DFT results

r2SCAN gives Nb12PdAl3 [Pmmm, orthorhombic] a hull distance of 30 meV atom⁻¹, an E_coh of 5.98 eV atom⁻¹, a density of states at the Fermi energy of 1.21 per eV per atom, a band-structure Sommerfeld coefficient γ_band of 45.6 mJ/(mol K²) and a crystal density of 7.78 g cm⁻³.